DFT results

compound & symmetry & case & theory & remark & result \\
\hline
orthorhombic MgY$_2$BaO$_5$ & No. 71 & p-type carriers & HSE06 + SOC & - & Seebeck coefficient at 900 K (doping 1e+18 per cm³) 842 μV/K; Seebeck coefficient at 900 K (doping 1e+19 per cm³) 643 μV/K; Seebeck coefficient at 900 K (doping 1e+20 per cm³) 445 μV/K; Seebeck coefficient at 900 K (doping 1e+21 per cm³) 248 μV/K \\
trigonal WAlLaO$_6$ & No. 149 & mobile electrons & HSE06 + SOC & - & Seebeck coefficient at 900 K (doping 1e+18 per cm³) -684 μV/K; Seebeck coefficient at 900 K (doping 1e+19 per cm³) -486 μV/K; Seebeck coefficient at 900 K (doping 1e+20 per cm³) -291 μV/K; Seebeck coefficient at 900 K (doping 1e+21 per cm³) -121 μV/K \\
ZnRe2O8 & P-3m1 & holes & r2SCAN + SOC & - & Seebeck coefficient at 900 K (doping 1e+18 per cm³) 870 μV/K; Seebeck coefficient at 900 K (doping 1e+19 per cm³) 671 μV/K; Seebeck coefficient at 900 K (doping 1e+20 per cm³) 473 μV/K; Seebeck coefficient at 900 K (doping 1e+21 per cm³) 275 μV/K \\
Sr2CuZn2P3 & P63/mmc & holes & r2SCAN + SOC & The undoped crystal's own electrons and holes change the coefficient by 10 μV/K or more up to 10¹⁹ per cm³ at 600 K and up to 10²⁰ at 900 K, and the second set's often at heavier doping and lower temperature too. Those values hang on the gap, and on giving electrons and holes the same relaxation time. r2SCAN usually makes a gap too narrow. HSE06 gives these bands a gap of 0.81 eV & Seebeck coefficient at 900 K (doping 1e+19 per cm³) 108 μV/K; Seebeck coefficient at 900 K (doping 1e+20 per cm³) 195 μV/K; Seebeck coefficient at 900 K (doping 1e+21 per cm³) 42 μV/K \\